Simulation summary

* NiP (Pbca, orthorhombic): r2SCAN density ρ 5.96 g/cm³, E_coh 4.49 eV per atom, DOS at EF 0.293 per eV per atom
* MoO3 (P21/m), no spin: r2SCAN+rVV10 density ρ 4.49 g/cm³, E_coh 5.66 eV per atom [experiment: MoO3 (orthorhombic, Pnma): density = 4.6 g/cm³; MoO3 (rhombic, Pnma): cohesive energy = 5.5367 eV per atom (0 K)]
* LuIrTe (F-43m, cubic): PBE density ρ 12.01 g/cm³, E_hull (compound itself excluded from the hull) 163 meV/atom, E_coh 5.47 eV per atom, DOS at EF 0.07 per eV per atom
* Ca₂CdP₂ (Cmc2₁, orthorhombic): PBE density ρ 3.52 g/cm³, E_hull (compound itself excluded from the hull) -40 meV/atom, E_coh 3.24 eV per atom
* MnPdF₆ (P2₁/c, monoclinic): r2SCAN+U density ρ 4.40 g/cm³, E_hull (compound itself excluded from the hull) 5 meV/atom
* Ag₂BaGeSe₄ (I222, orthorhombic): r2SCAN density ρ 5.67 g/cm³, E_hull (compound itself excluded from the hull) -26 meV/atom, E_coh 3.57 eV per atom [experiment: density = 5.821 g/cm³ (orthorhombic, calculated from X-ray cell)]
* LuMn₂Te₅ (P4/nmm, tetragonal): r2SCAN density ρ 6.16 g/cm³, E_hull (compound itself excluded from the hull) 34 meV/atom, E_coh 3.52 eV per atom, DOS at EF 0.10 per eV per atom
* BaAuSnBi (Cmcm, orthorhombic): r2SCAN density ρ 8.81 g/cm³, E_hull (compound itself excluded from the hull) 28 meV/atom, E_coh 3.42 eV per atom, DOS at EF 0.41 per eV per atom